Calculated properties

Calculations on Al1 Co1 V1 (space group I4mm) with revTPSS yield a volume of the conventional unit cell (6 atoms) of 72.88 Å³. With PBEsol, we obtain for Al6 Hf1 Ru3 Ti2 (space group Imm2) a cell volume of 350.7 Å³, a number of formula units Z of 2 and a volume per atom of 14.61 Å³. Calculations on Hg3P2 (mercuric phosphide) (space group Pn-3m) with PBEsol yield a unit cell volume (10 atoms) of 242.8 Å³. With r²SCAN+rVV10, we obtain for Pd3 Ta1 (space group P6_3/mmc) a conventional cell volume of 120.4 Å³ and a number of atoms in the cell of 8. With PBEsol, we obtain for Mg3CdHg5Zn3S12 (space group P31m) a unit cell volume (24 atoms) of 553.3 Å³ and a volume per atom of 23.05 Å³. With r2SCAN, we obtain for Ag1 F8 Ga1 Sr2 (space group C2/m) a unit-cell volume of 370.8 Å³ and a number of formula units Z of 2. With r2SCAN, we obtain for Mn2 Pd1 (space group Pmma) a unit-cell volume (Z = 4) of 176.6 Å³. With r2SCAN, we obtain for CdCN2 (space group R3m) a conventional cell volume (hexagonal axes) of 189.0 Å³ and a number of atoms in the cell of 12. Calculations on NiCo2CuAl4 (space group R-3m) with PBEsol yield a unit cell volume (hexagonal axes, 24 atoms) of 282.7 Å³. With r2SCAN, we obtain for Ba2 O6 Ta1 Zr1 (space group Fm-3m) a unit cell volume (Z = 4) of 571.3 Å³. Calculations on Ca3RuCu2 (space group Pnma) with r2SCAN yield a unit cell volume (24 atoms) of 571.0 Å³. Calculations on PdF3 (palladium(II) hexafluoropalladate(IV)) (space group R-3c) with r2SCAN yield a volume of the conventional unit cell (hexagonal axes) of 309.6 Å³, a number of atoms in the cell of 24 and a volume per atom of 12.90 Å³. Calculations on Hf2 In1 V1 (space group P4/mmm) with SCAN+rVV10 yield a unit cell volume of 76.71 Å³ and a number of atoms in the cell of 4. Calculations on P1 Sn1 Ti2 (space group P6_3/mmc) with r2SCAN yield a volume of the unit cell of 144.3 Å³, a number of formula units Z of 2 and a volume per atom of 18.04 Å³. Calculations on Nb2 Ta1 W5 (space group Cmmm) with PBEsol yield a volume of the conventional unit cell (32 atoms) of 520.6 Å³. Calculations on Sr4RhBr3 (space group P2/c) with r²SCAN+rVV10 yield a unit cell volume (Z = 2) of 529.3 Å³.